First-principles data

Within LDA, Sr3Sc2Li2O5Se2 [I4/mmm] (remark: doubtful: it includes the strain energy of another functional's geometry) is found to have a formation energy per atom of -2.92 eV/atom.
Within r²SCAN, Ti₂NbP₂ [P4/mbm, No. 127] is found to have a real relative permittivity (n² − k²) at 633 nm of -1.2 and an imaginary dielectric function ε2(633 nm) of 17.
Within r²SCAN, Ba₂RuPdGa₆ [R3̄m, No. 166] is found to have a plasma frequency ωp of 2.73 eV, a root-mean-square Fermi velocity of 4.02 ×10⁵ m/s, a resistivity–mean free path product (ρλ) of 27.6 ×10⁻¹⁶ Ω m², a minimum plasma energy ħω_p of 2.46 eV, a max. plasma freq. of 2.85 eV and a ρ0λ along the best axis of 25.5 ×10⁻¹⁶ Ω m².
Within r2SCAN+rVV10, C13H9ClN2O2 [P21] is found to have a b-axis hole mass mh,b of 3.6 m_e and an a-axis hole effective mass of 7.1 m_e.